Computed values

formula  symmetry  theory  elastic tensor component C13 [GPa]  elastic tensor component C33 [GPa]  elastic tensor component C44 [GPa]  Poisson's ratio (Voigt–Reuss–Hill average)  longitudinal sound speed in the polycrystalline material [km/s]  polycrystalline transverse sound velocity [km/s]
trigonal AlBNP  P3m1  DFT-PBEsol  59.50  393.4  78.55  0.225  10.39  6.189